[r²SCAN] BaMgAl2Si (space group No. 44): E_above_hull = 48 meV/atom, cohesive energy = 3.41 eV per atom, total DOS at the Fermi energy = 0.23 per eV per atom, band-structure Sommerfeld coefficient γ_band = 2.75 mJ/(mol K²), density = 3.42 g/cc
[r²SCAN] Y4NpS5 (space group No. 139): E_above_hull = 2 meV/atom, cohesive energy = 5.79 eV per atom, total DOS at the Fermi energy = 0.47 per eV per atom, band-structure Sommerfeld coefficient γ_band = 11.1 mJ/(mol K²), density = 5.86 g/cc, formation energy E_f calculated with spin–orbit coupling (SOC) = -2.209 eV per atom